Compound	Symmetry	Functional	Volume of the conventional unit cell [Å³]	Number of atoms in the cell
theta-TaN	P-6m2	DFT (PBEsol)	21.31	2